Simulation summary

Within PET-OMat-S (machine-learned potential), BaAu₂InSn [I4̄m2] is found to have a shear modulus (Hill average) of 16.43 GPa, a Young's modulus (Hill average) of 44.55 GPa, an elastic constant C11 of 76.22 GPa, an elastic constant C12 of 35.17 GPa, an elastic constant C13 of 42.39 GPa and an elastic constant C33 of 71.56 GPa.